Computed values

compound & functional & remark & result \\
\hline
SiGe (Ge content 87.5%)–GaPSb (Sb content 68.75%) heterointerface, (110) orientation, at the in-plane lattice constant of In$_{0.25}$Ga$_{0.75}$As & HSE06+SOC & - & E$_{v}$(first layer) - E$_{v}$(second layer) -0.0144 eV; calculated band gap of the first layer 0.392 eV; calculated band gap of the second layer 0.737 eV \\
PbHf0.5Sn0.5O3/SrTiO3 on KNbO3(001) & a dielectric-dependent hybrid+SOC & - & E$_{v}$(first layer) - E$_{v}$(second layer) 0.297 eV; calculated band gap of the first layer 3.179 eV; calculated band gap of the second layer 3.355 eV \\
β-AlIn0.25Ga0.75O3–β-(Al0.625Ga0.375)2O3 heterointerface, (010) orientation, at the in-plane lattice constant of β-(Al0.625Ga0.375)2O3 & a dielectric-dependent hybrid+SOC & this method failed a lab check: barrier for holes & E$_{v}$(first layer) - E$_{v}$(second layer) -0.013 eV \\
β-(Al$_{0.625}$Ga$_{0.375}$)$_{2}$O$_{3}$–β-Ga$_{2}$O$_{3}$ heterointerface, (001) orientation, at the in-plane lattice constant of β-Al$_{1.5}$In$_{0.25}$Ga$_{0.25}$O$_{3}$ & a dielectric-dependent hybrid+SOC & this method failed a lab check: barrier for holes & E$_{v}$(first layer) - E$_{v}$(second layer) -0.195 eV \\
β-Ga$_{2}$O$_{3}$–β-(Al$_{0.75}$Ga$_{0.25}$)$_{2}$O$_{3}$ heterointerface, (001) orientation, at the in-plane lattice constant of β-Al$_{0.5}$Ga$_{1.5}$O$_{3}$ & a dielectric-dependent hybrid+SOC & this method failed a lab check: barrier for holes & E$_{v}$(first layer) - E$_{v}$(second layer) 0.286 eV \\
Al0.625Ga0.375As/In0.1875Al0.8125As0.4375P0.5625 on GaAs(001) & HSE06+SOC & - & E$_{v}$(first layer) - E$_{v}$(second layer) 0.358 eV; calculated band gap of the first layer 1.955 eV; calculated band gap of the second layer 2.006 eV \\
barium zirconate–Ba$_{0.5}$Ca$_{0.5}$Zr$_{0.25}$Hf$_{0.75}$O$_{3}$ heterointerface, (001) orientation, at the in-plane lattice constant of SrZr$_{0.75}$Sn$_{0.25}$O$_{3}$ & a dielectric-dependent hybrid+SOC & - & E$_{v}$(first layer) - E$_{v}$(second layer) 0.0729 eV; calculated band gap of the first layer 5.30 eV; calculated band gap of the second layer 5.91 eV \\
GaPSb (Sb content 31.25%)–Zn$_{0.25}$Cd$_{0.125}$Mg$_{0.625}$S$_{0.875}$Te$_{0.125}$ heterointerface, (110) orientation, at the in-plane lattice constant of AlAs$_{0.8125}$P$_{0.1875}$ & HSE06+SOC & - & E$_{v}$(first layer) - E$_{v}$(second layer) 1.56 eV; calculated band gap of the first layer 1.44 eV; calculated band gap of the second layer 2.95 eV \\
β-Al$_{1.25}$In$_{0.25}$Ga$_{0.5}$O$_{3}$–β-AlIn$_{0.25}$Ga$_{0.75}$O$_{3}$ heterointerface, (001) orientation, at the in-plane lattice constant of β-Al$_{1.25}$In$_{0.25}$Ga$_{0.5}$O$_{3}$ & a dielectric-dependent hybrid+SOC & this method failed a lab check: barrier for holes & E$_{v}$(first layer) - E$_{v}$(second layer) -0.0585 eV \\
AlGaN (Al content 25%)–AlGaN (Al content 12.5%) heterointerface, (10$\bar{1}$0) orientation, at the in-plane lattice constant of Al$_{0.25}$Ga$_{0.75}$N & HSE06+SOC & this method failed a lab check: barrier for holes & E$_{v}$(first layer) - E$_{v}$(second layer) -0.107 eV \\
germanium–In$_{0.1875}$Ga$_{0.8125}$P$_{0.625}$Sb$_{0.375}$ heterointerface, (110) orientation, at the in-plane lattice constant of Ge & HSE06+SOC & - & E$_{v}$(first layer) - E$_{v}$(second layer) 0.241 eV; calculated band gap of the first layer 0.716 eV \\
BiAlxSc1−xO3 (x = 0.5)–CaxPb1−xTiO3 (x = 0.5) heterointerface on LaAlO3(001) & a dielectric-dependent hybrid+SOC & - & E$_{v}$(first layer) - E$_{v}$(second layer) -0.604 eV; calculated band gap of the first layer 3.278 eV; calculated band gap of the second layer 2.054 eV \\
β-Al0.75Ga1.25O3/β-Al0.25Ga1.75O3 on β-Ga2O3(010) & a dielectric-dependent hybrid+SOC & this method failed a lab check: barrier for holes & E$_{v}$(first layer) - E$_{v}$(second layer) -0.018 eV \\